Computed values

AgGa₂Br₈ (C2/m) by r²SCAN+rVV10 shifted to the HSE06 gap -> refractive index at long wavelengths 2.16, electronic permittivity 4.65, refractive index at 589 nm 2.07, birefringence at long wavelengths 0.465, birefringence at 589 nm 0.495, onset of direct absorption at 1 per μm 1.20 eV